{"formula": "MnFe3", "sg": "P2/m, No. 10", "xc": "MEAM (force field)", "unit cell volume [Å³]": 47.43, "number of formula units Z": 1}
{"formula": "Pt2Au2Cu3", "sg": "P-1, No. 2", "xc": "r2SCAN", "cell volume V (7 atoms) [Å³]": 101.1, "volume per atom [Å³]": 14.45}
{"formula": "niobium monophosphide (NbP)", "sg": "I4_1md, No. 109", "xc": "PET-OMAD-S (machine-learned potential)", "unit cell volume (8 atoms) [Å³]": 124.6}
{"formula": "K2NiF4-type Ba2RuO4", "xc": "PBEsol", "unit cell volume [Å³]": 205.8, "number of atoms in the cell": 14, "volume per atom [Å³]": 14.70}